r2SCAN shifted to the HSE06 gap run on Gd₂GaSbO₇ in Imma, no. 74 finished: direct optical absorption onset E_onset at 1 μm⁻¹ = 4.56 eV, theoretical absorption onset relative to the band gap = 0.33 eV, direct optical absorption onset E_onset at 10 μm⁻¹ = 5.39 eV, absorption coefficient at 589 nm from direct transitions = 0.00 per μm, photovoltaic efficiency limit of a 0.5 μm film from direct optical transitions = 0.0 %
r2SCAN shifted to the HSE06 gap run on Nd₃GaO₆ (neodymium gallium oxide) in Cmc2₁, no. 36 (remark: 4f levels left out) finished: direct optical absorption onset E_onset at 1 μm⁻¹ = 5.53 eV, theoretical absorption onset relative to the band gap = 0.24 eV, direct optical absorption onset E_onset at 10 μm⁻¹ = 6.02 eV, absorption coefficient at 589 nm from direct transitions = 0.00 per μm, photovoltaic efficiency limit of a 0.5 μm film from direct optical transitions = 0.0 %
r2SCAN shifted to the HSE06 gap run on CaZnSi₂O₆ clinopyroxene finished: direct optical absorption onset E_onset at 1 μm⁻¹ = 6.69 eV, theoretical absorption onset relative to the band gap = 0.51 eV, direct optical absorption onset E_onset at 10 μm⁻¹ = 7.84 eV, absorption coefficient at 589 nm from direct transitions = 0.00 per μm, photovoltaic efficiency limit of a 0.5 μm film from direct optical transitions = 0.0 %
r2SCAN shifted to the HSE06 gap run on CaZnH₄ (calcium zinc hydride) in Cmcm, no. 63 finished: direct optical absorption onset E_onset at 1 μm⁻¹ = 4.55 eV, theoretical absorption onset relative to the band gap = 0.44 eV, direct optical absorption onset E_onset at 10 μm⁻¹ = 5.05 eV, absorption coefficient at 589 nm from direct transitions = 0.00 per μm, photovoltaic efficiency limit of a 0.5 μm film from direct optical transitions = 0.0 %